We ran r2SCAN+rVV10 on RbAgThS3 (Cmcm) and found that its energy above the hull (EAH) is 0.0 meV/atom, its E_coh per atom is 4.90 eV atom⁻¹, its volumetric mass density is 5.39 g/cc and its E_form (SOC) is -1.634 eV atom⁻¹. When Sn(OH)Br (C2/m) is calculated with r2SCAN+rVV10, the energy above the hull (EAH) is 6 meV/atom, the E_coh per atom is 3.61 eV atom⁻¹, the volumetric mass density is 4.88 g/cc and the E_form (SOC) is -1.070 eV atom⁻¹. We ran r²SCAN on CaO2 (C2/c) and found that its energy above the hull (EAH) is 0.0 meV/atom, its E_coh per atom is 4.75 eV atom⁻¹ and its volumetric mass density is 3.24 g/cc. As measured, CaO2 (I4/mmm) has a density of 3.23 g/cm³. We ran r2SCAN+rVV10 on RbHIBr (Pm) and found that its energy above the hull (EAH) is 56 meV/atom, its E_coh per atom is 2.49 eV atom⁻¹, its volumetric mass density is 3.33 g/cc and its E_form (SOC) is -0.958 eV atom⁻¹. When PtK₂Cl₄ (P4/mmm, No. 123) is calculated with r2SCAN+rVV10, the energy above the hull (EAH) is 16 meV/atom, the E_coh per atom is 3.50 eV atom⁻¹, the volumetric mass density is 3.52 g/cc and the E_form (SOC) is -1.608 eV atom⁻¹. As measured, PtK2Cl4 (P4/mmm) has a density of 3.38 g/cm³ and a formation enthalpy of -1.5612 eV/atom (298 K). When VSb2Se4 (C2/m) is calculated with r2SCAN+rVV10, the energy above the hull (EAH) is 43 meV/atom, the E_coh per atom is 3.54 eV atom⁻¹, the volumetric mass density is 5.54 g/cc and the E_form (SOC) is -0.491 eV atom⁻¹. When YSeF (P6₃/mmc, No. 194) is calculated with r²SCAN, the energy above the hull (EAH) is 39 meV/atom, the E_coh per atom is 5.68 eV atom⁻¹ and the volumetric mass density is 4.83 g/cc. When Np₃CuK₄O₁₂ (I4/mmm, No. 139) is calculated with r²SCAN, the energy above the hull (EAH) is 50 meV/atom, the E_coh per atom is 5.30 eV atom⁻¹, the volumetric mass density is 6.32 g/cc and the E_form (SOC) is -2.610 eV atom⁻¹.